NaAlS<sub>2</sub> in R-3m was studied in r²SCAN, where its total spin moment equals 0.00 μB per formula unit. Within r²SCAN, NaBa<sub>2</sub>NbO<sub>4</sub>(O<sub>2</sub>) in Amm2 is found to have a total spin moment of 0.00 μB per formula unit. Within r²SCAN+rVV10, AuGaPo2 in I-42d is found to have a total spin moment of 0.00 μB per formula unit. Within GGA-PBEsol, PdCoNi<sub>2</sub> in F-43m (remark: another spin order may be lower) is found to have a total spin moment of 3.46 μB per formula unit. Within r²SCAN+rVV10, Tl<sub>2</sub>GaCl<sub>9</sub> in C222<sub>1</sub> is found to have a total spin moment of 0.00 μB per formula unit. Within LDA, TiTaFeRh in F-43m (remark: another spin order may be lower) is found to have a total spin moment of 0.81 μB per formula unit. Within r²SCAN+rVV10, Au4HgIn3 in Pmm2 is found to have a total spin moment of 0.00 μB per formula unit. Within r²SCAN, Fe2CoNi8 in C2/m is found to have a total spin moment of 13.19 μB per formula unit. Within r²SCAN, Cu6GeSi2S9 in Imm2 is found to have a total spin moment of 0.00 μB per formula unit. LiBi<sub>3</sub>Si<sub>2</sub>O<sub>9</sub> in P2<sub>1</sub>/c was studied in r²SCAN, where its total spin moment equals 0.00 μB per formula unit. V<sub>2</sub>InO<sub>6</sub> in C2/m was studied in GGA-PBEsol (remark: other calculations of this phase find no net moment), where its total spin moment equals 1.00 μB per formula unit. Within GGA-PBE, Cs4HfTe4 in P-43m is found to have a total spin moment of 0.00 μB per formula unit.